We ran r2SCAN and r2SCAN+rVV10 on Ba2 S4 Sn1 [Ama2, #40] (remark: signs depend on the cell's orientation) and found that its linear electrooptic coefficient r42 (electronic only) is 2.23 pm/V, its linear electrooptic coefficient r13 (electronic only) is -1.99 pm/V, its linear electrooptic coefficient r23 (electronic only) is 2.42 pm/V, its linear electrooptic coefficient r51 (electronic only) is -1.92 pm/V and its linear electrooptic coefficient r33 (electronic only) is 0.88 pm/V.

We ran r²SCAN on ZrCuSi [I4/mmm] and found that its mean Zr Bader volume is 14.8 Å^3, its mean Cu Bader volume is 13.0 Å^3 and its mean Si Bader volume is 19.0 Å^3.

We ran r2SCAN+rVV10 on In23.9Zn16.9Ga2.6O56.6 glass (remark: a learned potential made the glass) and found that its constant-volume specific heat (harmonic approximation, 100 K) is 0.189 J/(g K), its constant-volume specific heat (harmonic approximation, 150 K) is 0.269 J/(g K), its constant-volume specific heat (harmonic approximation, 200 K) is 0.330 J/(g K), its constant-volume specific heat (harmonic approximation, 250 K) is 0.373 J/(g K), its constant-volume specific heat (harmonic approximation, 300 K) is 0.404 J/(g K) and its constant-volume specific heat (harmonic approximation, 400 K) is 0.442 J/(g K).

When Co1 In1 Sn2 Te1 [P4/mmm, #123] is calculated with r2SCAN+rVV10, the Co 3d partial density of states at the Fermi level per eV per Co atom is 0.29, the In 5s partial density of states at the Fermi level per eV per In atom is 0.012, the In 5p partial density of states at the Fermi level per eV per In atom is 0.057, the Sn 5s partial density of states at the Fermi level per eV per Sn atom is 0.031, the Sn 5p partial density of states at the Fermi level per eV per Sn atom is 0.045 and the Te 5s partial density of states at the Fermi level per eV per Te atom is 0.004.

We ran r2SCAN+rVV10 on TlCu2IBr2 [P21/m] and found that its nearest-neighbour Cu–Br distance is 2.48 Å, its nearest-neighbour Cu–I distance is 2.64 Å and its nearest-neighbour Tl–Br distance is 3.23 Å.

We ran r²SCAN on Ba1 Mg1 O5 Y2 [Immm, #71] (300 K) and found that its lattice thermal conductivity along the a axis is 4.7 W m-1 K-1, its κph ∥ b is 3.9 W m-1 K-1 and its lattice thermal conductivity κl in the c direction is 3.1 W m-1 K-1.

We ran HSE06 on interstitial F in InF3 [R-3c] and found that its trap level Et − Ev (0/+) is 1.31 eV, its trap depth Ec − Et (0/+) is 5.14 eV, its trap level Et − Ev (-/0) is 2.54 eV and its trap depth Ec − Et (-/0) is 3.91 eV.

When B1 Cd2 [P-3m1, #164] is calculated with r2SCAN+SOC, the volume per atom is 16.2 A^3/atom.

When As1 Bi2 K4 P1 Sr4 [I4mm, #107] is calculated with MACE-MPA-0+D3(BJ) (machine-learned potential) (remark: without LO-TO splitting), the highest Γ-point phonon frequency is 189 cm-1.

We ran r2SCAN+rVV10 on the hexagonal Cr2AlC(0001)/tetragonal KAlF4(001) interface (remark: this method failed a lab check: work of separation) and found that its work of separation is 0.13 J m-2.

When the orthorhombic GeSe(001)/tetragonal CdZnTe2(100) [zincblende (110)] interface is calculated with r2SCAN+rVV10, the work of separation is 0.262 J m-2, the shortest interatomic distance across the interface is 2.48 Å and the interface dipole barrier is -0.0224 eV.

We ran r2SCAN with spin–orbit coupling on holes in zabuyelite (Li2CO3) [C2/c] (remark: The holes are so heavy that they may hop rather than move in bands, which the calculation assumes) and found that its Seebeck coefficient at 300 K and a carrier concentration of 1e+18 cm⁻³ is 822 uV/K, its Seebeck coefficient at 300 K and a carrier concentration of 1e+19 cm⁻³ is 624 uV/K, its Seebeck coefficient at 300 K and a carrier concentration of 1e+20 cm⁻³ is 426 uV/K and its Seebeck coefficient at 300 K and a carrier concentration of 1e+21 cm⁻³ is 228 uV/K.

We ran r2SCAN+rVV10 on C20H22N2NiO10S2 [P-1, #2] and found that its valence-band effective DOS at 300 K is 8.4e+20 cm⁻³, its ΔE to next VB (same spin) is 0.52 eV and its magnitude of the VBM offset between spin channels is 0.41 eV.

When Ag3AuZn [C2/m] is calculated with r²SCAN, the interband contribution to ε2 at 3 eV is 4.5 and the interband contribution to ε2 at 5 eV is 3.9.

We ran HSE06 on K2 O8 S2 [P-1, #2] and found that its calculated energy band gap is 6.33 eV.

We ran r2SCAN+rVV10 on Pd4 Sb4 Sr3 [Pmmm, #47] and found that its ρλ along the worst axis is 36.3 ×10⁻¹⁶ Ω m².